DFT results

Ti2W2C3 (space group #12) by r²SCAN => average QTAIM charge of Ti 1.66 e, average QTAIM charge of W 1.00 e, average QTAIM charge of C -1.77 e
Sc2AlSn2 (space group #71) by r²SCAN => average QTAIM charge of Sc 1.45 e, average QTAIM charge of Al 0.39 e, average QTAIM charge of Sn -1.65 e
La2Ag3GaAl4 (space group P-4m2) by r²SCAN => average QTAIM charge of La 1.49 e, average QTAIM charge of Ag -1.86 e, average QTAIM charge of Ga -1.14 e, average QTAIM charge of Al 0.94 e
PbSnV2O8 (space group #12) by r²SCAN => average QTAIM charge of Pb 1.56 e, average QTAIM charge of Sn 2.66 e, average QTAIM charge of V 2.27 e, average QTAIM charge of O -1.10 e